Simulation summary

We ran hybrid DFT (HSE06) on Na3SbO4 (10-1) (space group P2/c, No. 13) (terminated by O over O and Na3Sb, from the bulk band edges) and found that its surface EA is 2.1 eV. When LaAuSe2 (100) (space group Pbcm, No. 57) (terminated by half a plane of Au over Se, from the bulk band edges) is calculated with r²SCAN+rVV10, the surface EA is 4.1 eV. When a sheet of ZnS2C2O6F6 (space group R-3) (2 layers) is calculated with HSEsol, the surface EA is 1.2 eV. When ordered Mg0.5Cd0.5Se (10-14) (space group R3m, No. 160) (terminated by half a plane of MgCd over 2 Se, from the bulk band edges) is calculated with r²SCAN+rVV10, the surface EA is 4.7 eV.